Simulation summary

Within r2SCAN, Sc<sub>2</sub>LaGe<sub>4</sub> in Immm, no. 71 is found to have an elastic constant (C44) of 30.4 GPa, an elastic constant (C55) of 31.4 GPa and an elastic constant (C66) of 66.6 GPa.